First-principles data

r2SCAN meta-GGA gives LiTiO2 (I41/amd) a unit-cell volume (16 atoms) of 137.9 Å³.